DFT results

r2SCAN+rVV10 with HSE06 band edges predicts that interstitial F (F_i) in Nb2OF8 in P2/c, #13 has a transition level above valence band (+1/0) of 1.66 eV, a transition level below conduction band (+1/0) of 4.71 eV, a transition level above valence band (0/-1) of 2.50 eV and a transition level below conduction band (0/-1) of 3.87 eV.

r2SCAN with HSE06 band edges predicts that O vacancy in Ba3MgTa2O9 in P-3m1 (site 6i at 0.17 0.83 0.68) (remark: further charges may be stable) has a transition level above valence band (+2/+1) of 3.41 eV, a transition level below conduction band (+2/+1) of 1.45 eV, a transition level above valence band (+1/0) of 4.21 eV and a transition level below conduction band (+1/0) of 0.65 eV.

HSE06 predicts that Si on W's site in 2H-WS2 in P63/mmc has a transition level above valence band (0/-1) of 0.26 eV, a transition level below conduction band (0/-1) of 1.32 eV, a transition level above valence band (-1/-2) of 0.93 eV and a transition level below conduction band (-1/-2) of 0.66 eV.

HSE06 gives a vacancy on the As sublattice (VAs) in leiteite (zinc metaarsenite) (site 4e at 0.01 0.73 0.09) a transition level above valence band (-1/-3) of 3.77 eV and a transition level below conduction band (-1/-3) of 1.07 eV.

HSE06 predicts that Be on Si's site next to Ga on Si's site in 4H-SiC in P63mc has a transition level above valence band (0/-1) of 0.32 eV, a transition level below conduction band (0/-1) of 2.82 eV, a transition level above valence band (-1/-2) of 0.90 eV, a transition level below conduction band (-1/-2) of 2.24 eV, a transition level above valence band (-2/-3) of 1.75 eV and a transition level below conduction band (-2/-3) of 1.39 eV.

HSE06 predicts that a complex of Ti substituting for Hf and H in an interstitial position (Ti_Hf–H_i) in m-hafnium oxide has a transition level above valence band (+1/0) of 3.33 eV, a transition level below conduction band (+1/0) of 2.36 eV, a transition level above valence band (0/-2) of 4.39 eV, a transition level below conduction band (0/-2) of 1.30 eV, a transition level above valence band (-2/-3) of 5.48 eV and a transition level below conduction band (-2/-3) of 0.20 eV.

HSE06 gives Se vacancy in Hg2Cd2ZnSe5 in I-4m2 (site 2c at 0 0.5 0.25) (remark: further charges may be stable) a transition level above valence band (+2/0) of 0.71 eV and a transition level below conduction band (+2/0) of 0.08 eV.

HSE06 gives interstitial H in Ba3SnTeS4 in Cmcm a transition level above valence band (+1/-1) of 1.63 eV and a transition level below conduction band (+1/-1) of 1.13 eV.

r²SCAN predicts that a complex of Al substituting for Si and Mg substituting for Si (AlSi–MgSi) in quartz (silica) in P3_221, #154 (remark: the host may rearrange around Al_Si–Mg_Si(+2); the host may rearrange around Al_Si–Mg_Si(+1)) has a transition level above valence band (+2/+1) of -0.50 eV.

HSE06 gives Au on Si's site next to Te on Si's site in diamond cubic Si in Fd-3m a transition level above valence band (+1/0) of 0.48 eV, a transition level below conduction band (+1/0) of 0.66 eV, a transition level above valence band (0/-1) of 0.90 eV and a transition level below conduction band (0/-1) of 0.24 eV.

r2SCAN+rVV10 with HSE06 band edges gives a Br-on-O antisite defect (BrO) in tungsten oxytetrabromide (WOBr4) in I4, #79 a transition level above valence band (+1/0) of 1.52 eV and a transition level below conduction band (+1/0) of 0.28 eV.

DD-RSH-CAM gives N substituting for Se (NSe) in Na3Tm2InSe6 in C2/m, #12 (site 4i at 0.25 0 0.73) (remark: 4f levels left out) a transition level above valence band (+1/-1) of 0.81 eV and a transition level below conduction band (+1/-1) of 1.86 eV.